Computed values

With r2SCAN with HSE06 band edges, we obtain for Tb on Na's site in NaLaGa4S8 (Fddd) (in the growth that favours it most) (remark: further charges may be stable) a formation energy in the +2 charge state with the Fermi level at the valence band maximum of -3.16 eV.